tetragonal Y2NBi [P4/nmm, tetragonal] / r²SCAN / unit cell volume: 187.3 Å³ / number of formula units Z: 2 / volume per atom: 23.42 Å³
orthorhombic ordered Zr0.75Ti0.25Ni2 [Immm, orthorhombic] / r²SCAN / unit cell volume: 328.8 Å³ / number of atoms in the cell: 24 / volume per atom: 13.70 Å³